Simulation summary

CaHgO2 [R-3m]
functional: r²SCAN
vibrational entropy at 50 K: 15.2 J/(mol K)
vibrational entropy at 100 K: 37.6 J/(mol K)
vibrational entropy at 200 K: 77.6 J/(mol K)
vibrational entropy at 298 K: 108.4 J/(mol K)
vibrational entropy at 600 K: 171.2 J/(mol K)
vibrational entropy at 1000 K: 220.8 J/(mol K)

AlB2-type ZrB$_2$
functional: r²SCAN
vibrational entropy at 50 K: 0.6 J/(mol K)
vibrational entropy at 100 K: 4.8 J/(mol K)
vibrational entropy at 200 K: 19.8 J/(mol K)
vibrational entropy at 298 K: 36.0 J/(mol K)
vibrational entropy at 600 K: 76.5 J/(mol K)
vibrational entropy at 1000 K: 111.9 J/(mol K)
measured: standard entropy = 35.9 J/(mol K) (298 K)

Sr$_2$Sb$_2$O$_5$ [Pnma, no. 62]
functional: r²SCAN
vibrational entropy at 50 K: 25.2 J/(mol K)
vibrational entropy at 100 K: 77.4 J/(mol K)
vibrational entropy at 200 K: 169.2 J/(mol K)
vibrational entropy at 298 K: 239.4 J/(mol K)
vibrational entropy at 600 K: 380.7 J/(mol K)
vibrational entropy at 1000 K: 491.4 J/(mol K)

alpha-ZrSi [Pnma]
functional: r²SCAN
vibrational entropy at 50 K: 1.8 J/(mol K)
vibrational entropy at 100 K: 10.4 J/(mol K)
vibrational entropy at 200 K: 31.0 J/(mol K)
vibrational entropy at 298 K: 47.2 J/(mol K)
vibrational entropy at 600 K: 79.6 J/(mol K)
vibrational entropy at 1000 K: 104.6 J/(mol K)

SrZnMnF$_6$ [P312, no. 149]
functional: r2SCAN+U
vibrational entropy at 50 K: 24.3 J/(mol K)
vibrational entropy at 100 K: 76.5 J/(mol K)
vibrational entropy at 200 K: 175.5 J/(mol K)
vibrational entropy at 298 K: 250.2 J/(mol K)
vibrational entropy at 600 K: 396.9 J/(mol K)
vibrational entropy at 1000 K: 509.4 J/(mol K)

Co$_3$V$_2$O$_8$ [Cmc2$_1$, no. 36]
functional: r2SCAN+U
vibrational entropy at 50 K: 10 J/(mol K)
vibrational entropy at 100 K: 49 J/(mol K)
vibrational entropy at 200 K: 150 J/(mol K)
vibrational entropy at 298 K: 238 J/(mol K)
vibrational entropy at 600 K: 429 J/(mol K)
vibrational entropy at 1000 K: 586 J/(mol K)

Ni(ClO4)2 [R-3]
functional: r2SCAN+rVV10
vibrational entropy at 50 K: 15 J/(mol K)
vibrational entropy at 100 K: 54 J/(mol K)
vibrational entropy at 200 K: 129 J/(mol K)
vibrational entropy at 298 K: 190 J/(mol K)
vibrational entropy at 600 K: 336 J/(mol K)
vibrational entropy at 1000 K: 461 J/(mol K)

RuSbAs [Pmn21]
functional: r²SCAN
vibrational entropy at 50 K: 5.7 J/(mol K)
vibrational entropy at 100 K: 25.8 J/(mol K)
vibrational entropy at 200 K: 63.9 J/(mol K)
vibrational entropy at 298 K: 90.9 J/(mol K)
vibrational entropy at 600 K: 141.3 J/(mol K)
vibrational entropy at 1000 K: 179.1 J/(mol K)

CdAs$_2$ [I4$_1$22, no. 98]
functional: r2SCAN+rVV10
vibrational entropy at 50 K: 19.2 J/(mol K)
vibrational entropy at 100 K: 47.1 J/(mol K)
vibrational entropy at 200 K: 89.1 J/(mol K)
vibrational entropy at 298 K: 117.0 J/(mol K)
vibrational entropy at 600 K: 168.0 J/(mol K)
vibrational entropy at 1000 K: 205.8 J/(mol K)

paramontroseite VO$_2$
functional: r2SCAN+U
vibrational entropy at 50 K: 1.5 J/(mol K)
vibrational entropy at 100 K: 8.1 J/(mol K)
vibrational entropy at 200 K: 27.3 J/(mol K)
vibrational entropy at 298 K: 46.2 J/(mol K)
vibrational entropy at 600 K: 89.7 J/(mol K)
vibrational entropy at 1000 K: 125.7 J/(mol K)
measured: VO2 (P21/c): standard entropy = 51 J/(mol K) (298 K)

NiFeSe$_4$ [P2$_1$/c, no. 14]
functional: r²SCAN
vibrational entropy at 50 K: 10.2 J/(mol K)
vibrational entropy at 100 K: 48.6 J/(mol K)
vibrational entropy at 200 K: 124.2 J/(mol K)
vibrational entropy at 298 K: 178.2 J/(mol K)
vibrational entropy at 600 K: 278.4 J/(mol K)
vibrational entropy at 1000 K: 354.0 J/(mol K)

Rb$_2$CuTaS$_4$ [Fddd, no. 70]
functional: r2SCAN+rVV10
vibrational entropy at 50 K: 52.8 J/(mol K)
vibrational entropy at 100 K: 125.6 J/(mol K)
vibrational entropy at 200 K: 229.6 J/(mol K)
vibrational entropy at 298 K: 300.0 J/(mol K)
vibrational entropy at 600 K: 433.6 J/(mol K)
vibrational entropy at 1000 K: 534.4 J/(mol K)

C2H8Br3CuNO [P-1]
functional: r2SCAN+rVV10
vibrational entropy at 50 K: 51 J/(mol K)
vibrational entropy at 100 K: 120 J/(mol K)
vibrational entropy at 200 K: 221 J/(mol K)
vibrational entropy at 298 K: 293 J/(mol K)
vibrational entropy at 600 K: 448 J/(mol K)
vibrational entropy at 1000 K: 594 J/(mol K)

Ge$_3$Si [P-4m2, no. 115]
functional: r²SCAN
vibrational entropy at 50 K: 10.0 J/(mol K)
vibrational entropy at 100 K: 33.6 J/(mol K)
vibrational entropy at 200 K: 78.0 J/(mol K)
vibrational entropy at 298 K: 111.6 J/(mol K)
vibrational entropy at 600 K: 176.8 J/(mol K)
vibrational entropy at 1000 K: 226.8 J/(mol K)

Ni2TaAl [Fm-3m]
functional: r²SCAN
vibrational entropy at 50 K: 14.0 J/(mol K)
vibrational entropy at 100 K: 45.6 J/(mol K)
vibrational entropy at 200 K: 97.6 J/(mol K)
vibrational entropy at 298 K: 133.6 J/(mol K)
vibrational entropy at 600 K: 200.8 J/(mol K)
vibrational entropy at 1000 K: 251.2 J/(mol K)

Sb$_2$O(SO$_4$)$_2$ [P4$_1$2$_1$2, no. 92]
functional: r²SCAN
vibrational entropy at 50 K: 38 J/(mol K)
vibrational entropy at 100 K: 98 J/(mol K)
vibrational entropy at 200 K: 198 J/(mol K)
vibrational entropy at 298 K: 277 J/(mol K)
vibrational entropy at 600 K: 454 J/(mol K)
vibrational entropy at 1000 K: 604 J/(mol K)

Ta2VO6 [C2/m]
functional: r2SCAN+U
vibrational entropy at 50 K: 11.7 J/(mol K)
vibrational entropy at 100 K: 45.9 J/(mol K)
vibrational entropy at 200 K: 118.8 J/(mol K)
vibrational entropy at 298 K: 180.0 J/(mol K)
vibrational entropy at 600 K: 313.2 J/(mol K)
vibrational entropy at 1000 K: 421.2 J/(mol K)

Li4Ga3Si3O12Br [P-43n]
functional: r²SCAN
vibrational entropy at 50 K: 30 J/(mol K)
vibrational entropy at 100 K: 99 J/(mol K)
vibrational entropy at 200 K: 253 J/(mol K)
vibrational entropy at 298 K: 393 J/(mol K)
vibrational entropy at 600 K: 713 J/(mol K)
vibrational entropy at 1000 K: 984 J/(mol K)

AlSbO4 [Cmmm]
functional: r²SCAN
vibrational entropy at 50 K: 1.8 J/(mol K)
vibrational entropy at 100 K: 12.6 J/(mol K)
vibrational entropy at 200 K: 45.6 J/(mol K)
vibrational entropy at 298 K: 80.4 J/(mol K)
vibrational entropy at 600 K: 164.4 J/(mol K)
vibrational entropy at 1000 K: 235.8 J/(mol K)

BaZnSi [P63/mmc]
functional: r²SCAN
vibrational entropy at 50 K: 15.6 J/(mol K)
vibrational entropy at 100 K: 44.4 J/(mol K)
vibrational entropy at 200 K: 86.7 J/(mol K)
vibrational entropy at 298 K: 114.3 J/(mol K)
vibrational entropy at 600 K: 165.3 J/(mol K)
vibrational entropy at 1000 K: 203.1 J/(mol K)

Cu$_2$CrS$_4$ [I-42m, no. 121]
functional: r2SCAN+rVV10
vibrational entropy at 50 K: 21.0 J/(mol K)
vibrational entropy at 100 K: 59.5 J/(mol K)
vibrational entropy at 200 K: 133.0 J/(mol K)
vibrational entropy at 298 K: 189.7 J/(mol K)
vibrational entropy at 600 K: 302.4 J/(mol K)
vibrational entropy at 1000 K: 389.9 J/(mol K)

bcc K
functional: r²SCAN
vibrational entropy at 50 K: 19.6 J/(mol K)
vibrational entropy at 100 K: 35.1 J/(mol K)
vibrational entropy at 200 K: 51.9 J/(mol K)
vibrational entropy at 298 K: 61.8 J/(mol K)
vibrational entropy at 600 K: 79.2 J/(mol K)
vibrational entropy at 1000 K: 91.9 J/(mol K)
measured: standard entropy = 15.2 cal/(mol K) (298 K, heat capacity integration)

SrCaAg$_2$P$_2$ [P-3m1, no. 164]
functional: r²SCAN
vibrational entropy at 50 K: 28.8 J/(mol K)
vibrational entropy at 100 K: 83.4 J/(mol K)
vibrational entropy at 200 K: 166.8 J/(mol K)
vibrational entropy at 298 K: 222.0 J/(mol K)
vibrational entropy at 600 K: 323.4 J/(mol K)
vibrational entropy at 1000 K: 399.0 J/(mol K)

Tb$_2$Co$_2$I [P6$_3$/mmc, no. 194]
functional: r²SCAN
vibrational entropy at 50 K: 32.5 J/(mol K)
vibrational entropy at 100 K: 87.0 J/(mol K)
vibrational entropy at 200 K: 161.0 J/(mol K)
vibrational entropy at 298 K: 208.5 J/(mol K)
vibrational entropy at 600 K: 294.0 J/(mol K)
vibrational entropy at 1000 K: 357.0 J/(mol K)

weberite-type Dy$_3$TaO$_7$ [C222$_1$, no. 20]
functional: r²SCAN
vibrational entropy at 50 K: 22 J/(mol K)
vibrational entropy at 100 K: 70 J/(mol K)
vibrational entropy at 200 K: 167 J/(mol K)
vibrational entropy at 298 K: 246 J/(mol K)
vibrational entropy at 600 K: 414 J/(mol K)
vibrational entropy at 1000 K: 548 J/(mol K)

Na$_5$Co$_2$S$_4$Br [I4mm, no. 107]
functional: r²SCAN
vibrational entropy at 50 K: 42 J/(mol K)
vibrational entropy at 100 K: 133 J/(mol K)
vibrational entropy at 200 K: 290 J/(mol K)
vibrational entropy at 298 K: 398 J/(mol K)
vibrational entropy at 600 K: 600 J/(mol K)
vibrational entropy at 1000 K: 751 J/(mol K)

Mo$_3$Pd$_2$N [P4$_1$32, no. 213]
functional: r²SCAN
vibrational entropy at 50 K: 9.6 J/(mol K)
vibrational entropy at 100 K: 45.0 J/(mol K)
vibrational entropy at 200 K: 112.8 J/(mol K)
vibrational entropy at 298 K: 163.2 J/(mol K)
vibrational entropy at 600 K: 261.0 J/(mol K)
vibrational entropy at 1000 K: 336.0 J/(mol K)

CaIn$_2$P$_2$ [P6$_3$/mmc, no. 194]
functional: r²SCAN
vibrational entropy at 50 K: 18.5 J/(mol K)
vibrational entropy at 100 K: 56.0 J/(mol K)
vibrational entropy at 200 K: 119.5 J/(mol K)
vibrational entropy at 298 K: 164.0 J/(mol K)
vibrational entropy at 600 K: 248.0 J/(mol K)
vibrational entropy at 1000 K: 311.0 J/(mol K)

Sr$_4$GaTaO$_8$ [Cmmm, no. 65]
functional: r²SCAN
vibrational entropy at 50 K: 25 J/(mol K)
vibrational entropy at 100 K: 95 J/(mol K)
vibrational entropy at 200 K: 232 J/(mol K)
vibrational entropy at 298 K: 339 J/(mol K)
vibrational entropy at 600 K: 557 J/(mol K)
vibrational entropy at 1000 K: 729 J/(mol K)

Co$_2$NbGa [Fm-3m, no. 225]
functional: r²SCAN
vibrational entropy at 50 K: 5.2 J/(mol K)
vibrational entropy at 100 K: 28.8 J/(mol K)
vibrational entropy at 200 K: 78.4 J/(mol K)
vibrational entropy at 298 K: 114.0 J/(mol K)
vibrational entropy at 600 K: 181.2 J/(mol K)
vibrational entropy at 1000 K: 231.2 J/(mol K)

BeSnAsP [Cc]
functional: r²SCAN
vibrational entropy at 50 K: 9.6 J/(mol K)
vibrational entropy at 100 K: 30.8 J/(mol K)
vibrational entropy at 200 K: 71.2 J/(mol K)
vibrational entropy at 298 K: 102.4 J/(mol K)
vibrational entropy at 600 K: 166.0 J/(mol K)
vibrational entropy at 1000 K: 215.2 J/(mol K)

PdCrSbO$_6$ [P4$_2$nm, no. 102]
functional: r2SCAN+U
vibrational entropy at 50 K: 4.5 J/(mol K)
vibrational entropy at 100 K: 26.1 J/(mol K)
vibrational entropy at 200 K: 84.6 J/(mol K)
vibrational entropy at 298 K: 141.3 J/(mol K)
vibrational entropy at 600 K: 270.0 J/(mol K)
vibrational entropy at 1000 K: 378.0 J/(mol K)